When tetragonal NbBe$_{8}$Sn$_{3}$Si$_{4}$As$_{16}$ (I$\bar{4}$) is calculated with r²SCAN (remark: the magnetic order is undecided), the magnetic moment per formula unit is 1.00 μB.